DFT results

Cs$_{2}$Cu$_{2}$Si$_{8}$O$_{19}$ (No. 11)
functional: r2SCAN
energy above hull: 0.0 meV/atom
cohesive energy: 5.90 eV/atom
density: 3.09 g/cm³

Rb2ThRe2N6 (C2/m, No. 12)
functional: r2SCAN
energy above hull: 33 meV/atom
cohesive energy: 5.35 eV/atom
density: 6.48 g/cm³
formation energy with spin-orbit coupling: -0.679 eV/atom

C19H14FNO2 (P-1)
functional: r2SCAN+rVV10
energy above hull: 243 meV/atom
cohesive energy: 5.29 eV/atom
density: 1.45 g/cm³

Rb$_{2}$LiInH$_{6}$ (No. 225)
functional: r2SCAN
energy above hull: 35 meV/atom
cohesive energy: 2.15 eV/atom
density: 3.43 g/cm³

HgFeCl$_{2}$ (No. 12)
functional: r2SCAN+U+rVV10
energy above hull: 60 meV/atom
density: 5.54 g/cm³
formation energy with spin-orbit coupling: -0.833 eV/atom

Cs2MnPu2Se6 (C2/m)
functional: r2SCAN+rVV10
energy above hull: 69 meV/atom
cohesive energy: 4.08 eV/atom
density: 5.85 g/cm³

La$_{2}$CrO$_{5}$ (No. 62)
functional: r2SCAN+U
energy above hull: 41 meV/atom
density: 5.63 g/cm³

C11H9FN2O5 (P-1)
functional: r2SCAN+rVV10
energy above hull: 202 meV/atom
cohesive energy: 5.16 eV/atom
density: 1.64 g/cm³

YMgAlSe4 (Imma)
functional: r2SCAN+rVV10
energy above hull: 58 meV/atom
cohesive energy: 4.47 eV/atom
density: 4.40 g/cm³

Cs$_{2}$LiMnO$_{4}$ (No. 36)
functional: r2SCAN+U
energy above hull: 0.0 meV/atom
density: 4.39 g/cm³

Tl$_{3}$PmEr$_{2}$Se$_{6}$ (No. 12)
functional: r2SCAN+rVV10
remark: 4f levels left out
energy above hull: 3 meV/atom
density: 7.58 g/cm³
formation energy with spin-orbit coupling: -1.561 eV/atom

SbPO$_{4}$ (No. 11)
functional: r2SCAN+rVV10
energy above hull: 0.0 meV/atom
cohesive energy: 5.02 eV/atom
density: 4.46 g/cm³
formation energy with spin-orbit coupling: -2.060 eV/atom
expt.: density 4.45 g/cm³ (X-ray density)

Na$_{2}$SrVCl$_{6}$ (No. 146)
functional: r2SCAN+U+rVV10
energy above hull: 57 meV/atom
density: 2.64 g/cm³

ZrSnBr$_{6}$ (No. 12)
functional: r2SCAN+rVV10
energy above hull: 30 meV/atom
cohesive energy: 3.56 eV/atom
density: 4.38 g/cm³
formation energy with spin-orbit coupling: -1.265 eV/atom

RaZnOS (No. 63)
functional: r2SCAN
energy above hull: 0.0 meV/atom
cohesive energy: 4.15 eV/atom
density: 6.80 g/cm³
formation energy with spin-orbit coupling: -1.970 eV/atom

Tl$_{2}$SmErSe$_{4}$ (No. 10)
functional: r2SCAN+rVV10
remark: 4f levels left out
energy above hull: 3 meV/atom
density: 7.53 g/cm³
formation energy with spin-orbit coupling: -1.562 eV/atom

TlAgHgS$_{2}$ (No. 12)
functional: r2SCAN+rVV10
energy above hull: 45 meV/atom
cohesive energy: 2.71 eV/atom
density: 7.80 g/cm³
formation energy with spin-orbit coupling: -0.202 eV/atom

Tutton's salt Tl$_{2}$Co(SO$_{4}$)$_{2}$·6H$_{2}$O
functional: r2SCAN+U
energy above hull: 0.0 meV/atom
density: 3.78 g/cm³
formation energy with spin-orbit coupling: -1.270 eV/atom

C2H9GeNO (Pnma)
functional: r2SCAN+rVV10
energy above hull: 333 meV/atom
cohesive energy: 3.55 eV/atom
density: 1.73 g/cm³

Tl$_{2}$U$_{3}$WO$_{12}$ (No. 2)
functional: r2SCAN+U
energy above hull: 49 meV/atom
density: 7.35 g/cm³

MnFeCl$_{5}$ (No. 15)
functional: r2SCAN+U+rVV10
energy above hull: 70 meV/atom
density: 2.64 g/cm³

K$_{3}$AgPu$_{2}$O$_{9}$ (No. 164)
functional: r2SCAN
energy above hull: 37 meV/atom
cohesive energy: 4.61 eV/atom
density: 6.23 g/cm³
formation energy with spin-orbit coupling: -2.185 eV/atom

Fr$_{2}$LiPuBr$_{6}$ (No. 225)
functional: r2SCAN+rVV10
energy above hull: 0.0 meV/atom
density: 5.66 g/cm³
formation energy with spin-orbit coupling: -1.964 eV/atom

C$_{8}$H$_{34}$Al$_{2}$N$_{6}$O$_{16}$P$_{4}$ (No. 2)
functional: r2SCAN+rVV10
energy above hull: 52 meV/atom
cohesive energy: 4.44 eV/atom
density: 1.80 g/cm³